First-principles data

Rb2PdBr4Cl2 (I4/mmm) by r2SCAN+rVV10 shifted to the HSE06 gap => theoretical onset above band gap 0.82 eV, onset of direct absorption at 10 per μm 2.37 eV, direct absorption at 589 nm 3.0 per μm, efficiency of an ideal solar cell 0.5 μm thick by direct absorption 11.5 %
K2AgIrCl6 (R-3) by r2SCAN+rVV10 shifted to the HSE06 gap => theoretical onset above band gap 0.29 eV, onset of direct absorption at 10 per μm 3.97 eV, direct absorption at 589 nm 0.00 per μm, efficiency of an ideal solar cell 0.5 μm thick by direct absorption 5.6 %
Tl2MnGeTe4 (I-42m) by r2SCAN+rVV10 shifted to the HSE06 gap => theoretical onset above band gap 0.43 eV, onset of direct absorption at 10 per μm 1.63 eV, direct absorption at 589 nm 20 per μm, efficiency of an ideal solar cell 0.5 μm thick by direct absorption 18.0 %
GaAl2Sb3 (Cc) by r2SCAN+rVV10 shifted to the HSE06 gap => theoretical onset above band gap 0.29 eV, onset of direct absorption at 10 per μm 2.39 eV, direct absorption at 589 nm 2.8 per μm, efficiency of an ideal solar cell 0.5 μm thick by direct absorption 20.4 %
Ba3Fe2RhO9 (P-3m1) by r2SCAN+U shifted to the HSE06 gap => theoretical onset above band gap 0.21 eV, onset of direct absorption at 10 per μm 1.43 eV, direct absorption at 589 nm 28 per μm, efficiency of an ideal solar cell 0.5 μm thick by direct absorption 26.7 %
Sr2Co3O8 (P-1) by r2SCAN+U shifted to the HSE06 gap => theoretical onset above band gap 0.12 eV, onset of direct absorption at 10 per μm 2.88 eV, direct absorption at 589 nm 0.00 per μm, efficiency of an ideal solar cell 0.5 μm thick by direct absorption 8.4 %
FeGeS (P21/c) by r2SCAN shifted to the HSE06 gap => theoretical onset above band gap 0.10 eV, onset of direct absorption at 10 per μm 1.79 eV, direct absorption at 589 nm 22 per μm, efficiency of an ideal solar cell 0.5 μm thick by direct absorption 29.0 %
BaEu2Ti2O7 (I4/mmm) by r2SCAN shifted to the HSE06 gap => theoretical onset above band gap 0.23 eV, onset of direct absorption at 10 per μm 0.86 eV, direct absorption at 589 nm 13 per μm, efficiency of an ideal solar cell 0.5 μm thick by direct absorption 14.4 %
C16H14N4O2 (P-1) by r2SCAN+rVV10 shifted to the HSE06 gap => theoretical onset above band gap 0.02 eV, onset of direct absorption at 10 per μm 2.21 eV, direct absorption at 589 nm 0.00 per μm, efficiency of an ideal solar cell 0.5 μm thick by direct absorption 11.4 %
Tl2PbNb2O7 (C2/m) by r2SCAN+rVV10 shifted to the HSE06 gap => theoretical onset above band gap 1.23 eV, onset of direct absorption at 10 per μm 4.01 eV, direct absorption at 589 nm 0.00 per μm, efficiency of an ideal solar cell 0.5 μm thick by direct absorption 0.4 %
C20H30Cl2MnN8O4 (P-1) by r2SCAN+rVV10 shifted to the HSE06 gap => theoretical onset above band gap 0.10 eV, onset of direct absorption at 10 per μm 3.90 eV, direct absorption at 589 nm 0.00 per μm, efficiency of an ideal solar cell 0.5 μm thick by direct absorption 3.3 %
Sr4BiI5 (C2/m) by r2SCAN+rVV10 shifted to the HSE06 gap => theoretical onset above band gap 0.04 eV, onset of direct absorption at 10 per μm 3.05 eV, direct absorption at 589 nm 2.5 per μm, efficiency of an ideal solar cell 0.5 μm thick by direct absorption 20.3 %
NbSBr3 (C2/c) by r2SCAN+rVV10 shifted to the HSE06 gap => theoretical onset above band gap 0.22 eV, onset of direct absorption at 10 per μm 3.03 eV, direct absorption at 589 nm 2.8 per μm, efficiency of an ideal solar cell 0.5 μm thick by direct absorption 14.3 %
AgAuCl6 (C2/m) by r2SCAN+rVV10 shifted to the HSE06 gap => theoretical onset above band gap 0.63 eV, onset of direct absorption at 10 per μm 2.46 eV, direct absorption at 589 nm 0.46 per μm, efficiency of an ideal solar cell 0.5 μm thick by direct absorption 14.6 %
K2CuVCl6 (C2) by r2SCAN+U+rVV10 shifted to the HSE06 gap => theoretical onset above band gap 0.03 eV, onset of direct absorption at 10 per μm 2.01 eV, efficiency of an ideal solar cell 0.5 μm thick by direct absorption 21.4 %
CsRbP3 (Fmmm) by r2SCAN+rVV10 shifted to the HSE06 gap => theoretical onset above band gap 0.42 eV, onset of direct absorption at 10 per μm 2.02 eV, direct absorption at 589 nm 14 per μm, efficiency of an ideal solar cell 0.5 μm thick by direct absorption 20.5 %